Calculated properties

1. Nb2SrBaO6 (Fm-3m), P = 7.5 GPa: PBEsol+DMFT electronic heat capacity coefficient 7.68 mJ/(mol K²)
2. D019 GaFe3, uniaxial strain ε = +1.6% along [0001]: PBEsol+DMFT electronic heat capacity coefficient 84.20 mJ/(mol K²)
3. SnTaV2 (Cmcm): PBEsol+DMFT electronic heat capacity coefficient 11.120 mJ/(mol K²)
4. CeHo2TmN4 (P2/m): r²SCAN energy above the convex hull 29 meV atom⁻¹, DOS at the Fermi level 0.43 per eV per atom, γ_bare 8.16 mJ/(mol K²), mass density 9.88 g cm⁻³, total magnetic moment without the 4f contributions of Ho and Tm 0.53 μB per formula unit
5. PdCo3 (Pm-3m): r²SCAN energy above the convex hull 56 meV atom⁻¹, energy of cohesion 4.52 eV/atom, DOS at the Fermi level 0.73 per eV per atom, γ_bare 6.88 mJ/(mol K²), mass density 9.79 g cm⁻³
6. Au4GeP10 (R3m): r²SCAN energy above the convex hull 35 meV atom⁻¹, energy of cohesion 3.52 eV/atom, DOS at the Fermi level 0.10 per eV per atom, γ_bare 3.5 mJ/(mol K²), mass density 6.82 g cm⁻³, heat of formation with spin-orbit effects included -0.099 eV/atom
7. In3Pt12Sb (P4/mmm): r²SCAN energy above the convex hull 12 meV atom⁻¹, energy of cohesion 5.26 eV/atom, DOS at the Fermi level 0.55 per eV per atom, γ_bare 20.8 mJ/(mol K²), mass density 17.92 g cm⁻³, heat of formation with spin-orbit effects included -0.354 eV/atom
8. amorphous Ca80Al20: r²SCAN (remark: a learned potential made the glass) phonon entropy at room temperature 4.80 k_B per atom, E_ZPE 24.4 meV atom⁻¹
9. Sc4P3 (R-3m): r²SCAN energy above the convex hull 72 meV atom⁻¹, energy of cohesion 5.18 eV/atom, DOS at the Fermi level 0.31 per eV per atom, γ_bare 5.11 mJ/(mol K²), mass density 3.19 g cm⁻³
10. Ni3Pt2Co2 (C2/m): PBEsol+DMFT electronic heat capacity coefficient 107.31 mJ/(mol K²)
11. TaCo4Cu (F-43m), +4.5% biaxial strain in the (001) plane: PBEsol+DMFT electronic heat capacity coefficient 39.048 mJ/(mol K²)
12. a-Te0.37Se0.28Ge0.2Sb0.15: r2SCAN+rVV10 (remark: a learned potential made the glass) phonon entropy at room temperature 5.48 k_B per atom, E_ZPE 22.0 meV atom⁻¹
13. GaRu4Sr2GeAs2 (Amm2): PBEsol+DMFT electronic heat capacity coefficient 12.86 mJ/(mol K²)
14. ruthenium monoboride (RuB) (P6_3/mmc): PBEsol standard entropy at 298.15 K 34.50 J/(mol K)
15. BaYMn4P4 (P4/mmm), at 4.5 GPa: PBEsol+DMFT electronic heat capacity coefficient 84.57 mJ/(mol K²)
16. AuMn4GeN2 (P-6m2): r²SCAN energy above the convex hull 61 meV atom⁻¹, energy of cohesion 4.13 eV/atom, DOS at the Fermi level 0.32 per eV per atom, γ_bare 5.92 mJ/(mol K²), mass density 8.50 g cm⁻³, heat of formation with spin-orbit effects included -0.404 eV/atom
17. Au6Cu2Pt (C2/m): r²SCAN energy above the convex hull 48 meV atom⁻¹, energy of cohesion 3.79 eV/atom, DOS at the Fermi level 0.31 per eV per atom, γ_bare 6.57 mJ/(mol K²), mass density 17.39 g cm⁻³, heat of formation with spin-orbit effects included -0.018 eV/atom
18. Ta4MoCr (P4/mmm): r²SCAN energy above the convex hull 44 meV atom⁻¹, energy of cohesion 6.86 eV/atom, DOS at the Fermi level 0.82 per eV per atom, γ_bare 11.64 mJ/(mol K²), mass density 14.61 g cm⁻³, heat of formation with spin-orbit effects included -0.049 eV/atom
19. AlCr4Nb5 (P4/mmm): r²SCAN energy above the convex hull 192 meV atom⁻¹, energy of cohesion 4.88 eV/atom, DOS at the Fermi level 0.59 per eV per atom, γ_bare 14.0 mJ/(mol K²), mass density 7.61 g cm⁻³
20. marcasite cobalt disulfide (CoS2), double counting: fixed, bands: r2scan, kelvin: 600: r2SCAN+DMFT at 600 K with a fixed double counting DMFT magnetic-ion character of the band-edge states (lesser of the two edge values, 0 if there is no gap or a broad band defines it) 0.00 %, electronic heat capacity coefficient by DMFT 22.5 mJ/(mol K²); vs expt.: CoS2 (pyrite, Pa-3): Sommerfeld coefficient 21 mJ/(mol K²) (single crystal)
21. SnMnTeO6 (P321): r2SCAN+U vib. entropy (50 K) 8.1 J/(mol K), vib. entropy (100 K) 36.0 J/(mol K), vib. entropy (200 K) 101.7 J/(mol K), vib. entropy (298 K) 160.2 J/(mol K), vib. entropy (600 K) 292.5 J/(mol K), vib. entropy (1000 K) 401.4 J/(mol K)
22. Pt3Ni3Ti2 (Pmmm): r²SCAN energy above the convex hull 5 meV atom⁻¹, energy of cohesion 5.78 eV/atom, DOS at the Fermi level 0.18 per eV per atom, γ_bare 3.36 mJ/(mol K²), mass density 13.37 g cm⁻³, heat of formation with spin-orbit effects included -0.732 eV/atom
23. AlPdCaSr (R3m): r2SCAN+rVV10 energy above the convex hull 88 meV atom⁻¹, energy of cohesion 3.55 eV/atom, DOS at the Fermi level 0.72 per eV per atom, γ_bare 6.76 mJ/(mol K²), mass density 3.43 g cm⁻³
24. Zn3MgF8 (Cm): r²SCAN C_V,m at 50 K 54 J/(mol K), C_V,m at 100 K 131 J/(mol K), C_V,m at 200 K 218 J/(mol K), C_V,m at 298 K 256 J/(mol K), C_V,m at 600 K 287 J/(mol K), C_V,m at 1000 K 295 J/(mol K)
25. potassium tetrachloroplatinate (K2PtCl4) (P4/mmm): r²SCAN lowest q = 0 optical phonon frequency ν_opt (minus sign if imaginary) 88.81 1/cm, average linear thermal expansion coefficient at room temperature 38.54 10⁻⁶/K, CTE perpendicular to c at room temperature 28.86 10⁻⁶/K, c-axis coefficient of thermal expansion (CTE) at room temperature 57.90 10⁻⁶/K, Grüneisen coefficient at a temperature of 300 K 1.328, C_p at room temperature 172.62 J/(mol K); vs expt.: heat capacity 180.2 J/(mol K) (298 K)
26. GaCoLaSi (Cmcm): PBEsol+DMFT electronic heat capacity coefficient 9.716 mJ/(mol K²)
27. Pt8Ag (P-31m): r2SCAN, harmonic, at constant volume molar heat capacity at constant volume at 298 K (harmonic, r²SCAN) 217.8 J/(mol K)
28. VPt8, (110) film, about 12 Å thick: PBEsol+DMFT electronic heat capacity coefficient 24.876 mJ/(mol K²)
29. KNi3Ge2 (P63/mmc): a learned potential, harmonic, at constant volume, without any electrons' part, on a structure that the potential relaxed and DFT didn't harmonic heat capacity at 298 K by a learned potential 140.4 J/(mol K)
30. Al6Ag3Co (P3m1): r²SCAN energy above the convex hull 75 meV atom⁻¹, energy of cohesion 3.60 eV/atom, DOS at the Fermi level 0.18 per eV per atom, γ_bare 4.3 mJ/(mol K²), mass density 5.52 g cm⁻³
31. ZnBaSi (P6_3/mmc): a learned potential, harmonic, on a structure that the potential relaxed and DFT didn't ω_upper/ω_lower of the lowest phonon gap (MLIP, 1 if none) 1.29, zero-point vibrational energy (ZPVE) from a machine-learning interatomic potential 26.8 meV atom⁻¹, vibrational entropy at 298 K from a machine-learning potential 114.0 J/(mol K)
32. Mn4LaSb12 (Im-3): r²SCAN energy above the convex hull 86 meV atom⁻¹, energy of cohesion 3.00 eV/atom, DOS at the Fermi level 0.40 per eV per atom, γ_bare 16.1 mJ/(mol K²), mass density 6.89 g cm⁻³, heat of formation with spin-orbit effects included -0.208 eV/atom